Simulation summary

We ran r2SCAN+U+rVV10 on Tl4VCl7 (C2/m, monoclinic) and found that its principal EFG component Vzz at the V site is -5.23 ×10²¹ V/m², its ηQ(V) is 0.16, its size of the V NMR quadrupolar coupling CQ is 6.57 MHz and its highest nuclear quadrupole resonance frequency of vanadium is 1.41 MHz.

When Cs6TiS4 (P63mc, hexagonal) is calculated with r2SCAN+rVV10, the principal EFG component Vzz at the Ti site is -5.77 ×10²¹ V/m², the ηQ(Ti) is 0.12, the size of the Ti NMR quadrupolar coupling CQ is 34.5 MHz and the highest nuclear quadrupole resonance frequency of titanium is 7.38 MHz.

When FrPN2 (C2/c, monoclinic) is calculated with r2SCAN, the principal EFG component Vzz at the Fr site is 11.5 ×10²¹ V/m², the ηQ(Fr) is 0.33, the principal EFG component Vzz at the P site is -1.31 ×10²¹ V/m², the ηQ(P) is 0.27, the principal EFG component Vzz at the N site is 4.70 ×10²¹ V/m² and the ηQ(N) is 0.42.

We ran r2SCAN on Y5GeSe4 (Immm, orthorhombic) and found that its principal EFG component Vzz at the Ge site is 2.86 ×10²¹ V/m², its ηQ(Ge) is 0.55, its size of the Ge NMR quadrupolar coupling CQ is 13.6 MHz and its highest nuclear quadrupole resonance frequency of germanium is 2.21 MHz.

We ran r2SCAN on MnFeGa (Pnma, orthorhombic) and found that its principal EFG component Vzz at the Ga site is 4.77 ×10²¹ V/m², its ηQ(Ga) is 0.38, its size of the Ga NMR quadrupolar coupling CQ is 19.7 MHz and its highest nuclear quadrupole resonance frequency of gallium is 10.1 MHz.

We ran r2SCAN+rVV10 on C17H13NO4Ti (P21) and found that its principal EFG component Vzz at the N site is -5.87 ×10²¹ V/m², its ηQ(N) is 0.23, its size of the N NMR quadrupolar coupling CQ is 2.90 MHz, its highest nuclear quadrupole resonance frequency of nitrogen is 2.34 MHz, its principal EFG component Vzz at the Ti site is 2.26 ×10²¹ V/m² and its ηQ(Ti) is 0.32.

When gamma-K2CO3 is calculated with r2SCAN, the principal EFG component Vzz at the C site is 3.09 ×10²¹ V/m² and the ηQ(C) is 0.03.

We ran r2SCAN+rVV10 on Rb3ThPu2S6 (C2/m, monoclinic) and found that its principal EFG component Vzz at the Th site is 14.7 ×10²¹ V/m², its ηQ(Th) is 0.14, its size of the Th NMR quadrupolar coupling CQ is 1103 MHz and its highest nuclear quadrupole resonance frequency of thorium is 330 MHz.

We ran r2SCAN on ZrPt5Zn4 (P4/mmm, tetragonal) and found that its principal EFG component Vzz at the Zr site is -3.81 ×10²¹ V/m², its ηQ(Zr) is 0.00, its size of the Zr NMR quadrupolar coupling CQ is 16.2 MHz and its highest nuclear quadrupole resonance frequency of zirconium is 4.86 MHz.

We ran r2SCAN on ScPtSi2 (Cmcm, orthorhombic) and found that its principal EFG component Vzz at the Sc site is 2.01 ×10²¹ V/m², its ηQ(Sc) is 0.06, its size of the Sc NMR quadrupolar coupling CQ is 10.7 MHz and its highest nuclear quadrupole resonance frequency of scandium is 2.29 MHz.

We ran r2SCAN on ScCrPt4Ga2 (P4/mmm, tetragonal) and found that its principal EFG component Vzz at the Sc site is -1.55 ×10²¹ V/m², its ηQ(Sc) is 0.00, its size of the Sc NMR quadrupolar coupling CQ is 8.27 MHz, its highest nuclear quadrupole resonance frequency of scandium is 1.77 MHz, its principal EFG component Vzz at the Cr site is -2.91 ×10²¹ V/m² and its ηQ(Cr) is 0.00.

When BiInAl2Se6 (C2/c) is calculated with r2SCAN+rVV10, the principal EFG component Vzz at the Bi site is -4.35 ×10²¹ V/m², the ηQ(Bi) is 0.98, the size of the Bi NMR quadrupolar coupling CQ is 44.4 MHz, the highest nuclear quadrupole resonance frequency of bismuth is 6.79 MHz, the principal EFG component Vzz at the In site is -11.0 ×10²¹ V/m² and the ηQ(In) is 0.21.

We ran r2SCAN on Cu5AuAl2 (Pbam) and found that its principal EFG component Vzz at the Al site is -0.27 ×10²¹ V/m², its ηQ(Al) is 0.17, its size of the Al NMR quadrupolar coupling CQ is 0.942 MHz and its highest nuclear quadrupole resonance frequency of aluminum is 0.281 MHz.

We ran r2SCAN on Nd3CuSnS7 (P63, hexagonal) and found that its principal EFG component Vzz at the Cu site is 8.58 ×10²¹ V/m², its ηQ(Cu) is 0.00, its size of the Cu NMR quadrupolar coupling CQ is 45.7 MHz, its highest nuclear quadrupole resonance frequency of copper is 22.8 MHz, its principal EFG component Vzz at the Sn site is -3.06 ×10²¹ V/m² and its ηQ(Sn) is 0.00.

When La8SiBi5 (I-4, tetragonal) is calculated with r2SCAN+rVV10, the principal EFG component Vzz at the Si site is 2.09 ×10²¹ V/m² and the ηQ(Si) is 0.00.

We ran r2SCAN+rVV10 on K2CeBiSe4 (P2/m, monoclinic) and found that its principal EFG component Vzz at the Bi site is 4.47 ×10²¹ V/m², its ηQ(Bi) is 0.76, its size of the Bi NMR quadrupolar coupling CQ is 45.6 MHz and its highest nuclear quadrupole resonance frequency of bismuth is 7.24 MHz.

We ran r2SCAN on Sc2ZrInO (P4/mmm) and found that its principal EFG component Vzz at the O site is 1.98 ×10²¹ V/m², its ηQ(O) is 0.00, its size of the O NMR quadrupolar coupling CQ is 1.23 MHz and its highest nuclear quadrupole resonance frequency of oxygen is 0.368 MHz.

When SrAgIn5 (P4/mmm, tetragonal) is calculated with r2SCAN, the principal EFG component Vzz at the Sr site is 0.61 ×10²¹ V/m², the ηQ(Sr) is 0.00, the size of the Sr NMR quadrupolar coupling CQ is 4.52 MHz and the highest nuclear quadrupole resonance frequency of strontium is 0.753 MHz.

We ran r2SCAN+rVV10 on Cs2Pb2S3 (P21/c, monoclinic) and found that its principal EFG component Vzz at the Cs site is 8.39 ×10²¹ V/m², its ηQ(Cs) is 0.83, its size of the Cs NMR quadrupolar coupling CQ is 0.696 MHz, its highest nuclear quadrupole resonance frequency of cesium is 0.138 MHz, its principal EFG component Vzz at the Pb site is -24.8 ×10²¹ V/m² and its ηQ(Pb) is 0.31.

We ran r2SCAN+U on Gd2Mn2O7 (Fd-3m, cubic) and found that its principal EFG component Vzz at the Gd site is -26.5 ×10²¹ V/m², its ηQ(Gd) is 0.00, its size of the Gd NMR quadrupolar coupling CQ is 815 MHz, its highest nuclear quadrupole resonance frequency of gadolinium is 407 MHz, its principal EFG component Vzz at the Mn site is 2.27 ×10²¹ V/m² and its ηQ(Mn) is 0.00.

When Cs2PuCl4F2 (C2/m) is calculated with r2SCAN+U, the principal EFG component Vzz at the Cs site is 4.17 ×10²¹ V/m², the ηQ(Cs) is 0.72, the size of the Cs NMR quadrupolar coupling CQ is 0.346 MHz, the highest nuclear quadrupole resonance frequency of cesium is 0.070 MHz, the principal EFG component Vzz at the Cl site is 5.70 ×10²¹ V/m² and the ηQ(Cl) is 0.37.

When Sc6Fe5Al7 (P63/mcm, hexagonal) is calculated with r2SCAN, the principal EFG component Vzz at the Sc site is 1.26 ×10²¹ V/m², the ηQ(Sc) is 0.16, the size of the Sc NMR quadrupolar coupling CQ is 6.73 MHz and the highest nuclear quadrupole resonance frequency of scandium is 1.44 MHz.

When SrSi6 (Cmcm, orthorhombic) is calculated with r2SCAN, the principal EFG component Vzz at the Sr site is 2.77 ×10²¹ V/m², the ηQ(Sr) is 0.39, the size of the Sr NMR quadrupolar coupling CQ is 20.4 MHz and the highest nuclear quadrupole resonance frequency of strontium is 3.36 MHz.

We ran r2SCAN on Y3Rh2Ga4 (C2/m, monoclinic) and found that its principal EFG component Vzz at the Rh site is 12.4 ×10²¹ V/m² and its ηQ(Rh) is 0.49.

When Sr2MgPd3Ga4 (P-4m2) is calculated with r2SCAN, the principal EFG component Vzz at the Sr site is 3.04 ×10²¹ V/m², the ηQ(Sr) is 0.00, the size of the Sr NMR quadrupolar coupling CQ is 22.5 MHz, the highest nuclear quadrupole resonance frequency of strontium is 3.74 MHz, the principal EFG component Vzz at the Mg site is 0.09 ×10²¹ V/m² and the ηQ(Mg) is 0.00.

We ran r2SCAN on Sc2AlGe (P21/m) and found that its principal EFG component Vzz at the Al site is -1.91 ×10²¹ V/m², its ηQ(Al) is 0.93, its size of the Al NMR quadrupolar coupling CQ is 6.77 MHz, its highest nuclear quadrupole resonance frequency of aluminum is 1.81 MHz, its principal EFG component Vzz at the Ge site is 1.91 ×10²¹ V/m² and its ηQ(Ge) is 0.14.

We ran r2SCAN on Mg4Ag5In (P4/mmm, tetragonal) and found that its principal EFG component Vzz at the In site is -4.83 ×10²¹ V/m², its ηQ(In) is 0.00, its size of the In NMR quadrupolar coupling CQ is 90.1 MHz and its highest nuclear quadrupole resonance frequency of indium is 15.0 MHz.

We ran r2SCAN on Fe3Rh12Zn (P4/mmm, tetragonal) and found that its principal EFG component Vzz at the Zn site is 0.51 ×10²¹ V/m², its ηQ(Zn) is 0.00, its size of the Zn NMR quadrupolar coupling CQ is 1.50 MHz and its highest nuclear quadrupole resonance frequency of zinc is 0.450 MHz.

We ran r2SCAN on Ti3Sb (Pmmn, orthorhombic) and found that its principal EFG component Vzz at the Sb site is 3.37 ×10²¹ V/m², its ηQ(Sb) is 0.16, its size of the Sb NMR quadrupolar coupling CQ is 44.3 MHz and its highest nuclear quadrupole resonance frequency of antimony is 13.2 MHz.

When SrTi4(AsO4)6 (R-3, rhombohedral) is calculated with r2SCAN, the principal EFG component Vzz at the Sr site is -14.1 ×10²¹ V/m², the ηQ(Sr) is 0.00, the size of the Sr NMR quadrupolar coupling CQ is 104 MHz, the highest nuclear quadrupole resonance frequency of strontium is 17.3 MHz, the principal EFG component Vzz at the As site is 1.92 ×10²¹ V/m² and the ηQ(As) is 0.68.

We ran r2SCAN+rVV10 on SbS8Cl3 (P-1, triclinic) and found that its principal EFG component Vzz at the Sb site is -23.2 ×10²¹ V/m², its ηQ(Sb) is 0.25, its size of the Sb NMR quadrupolar coupling CQ is 305 MHz and its highest nuclear quadrupole resonance frequency of antimony is 90.4 MHz.

We ran r2SCAN on CsC8 (P6222) and found that its principal EFG component Vzz at the Cs site is -15.9 ×10²¹ V/m², its ηQ(Cs) is 0.02, its size of the Cs NMR quadrupolar coupling CQ is 1.32 MHz and its highest nuclear quadrupole resonance frequency of cesium is 0.282 MHz.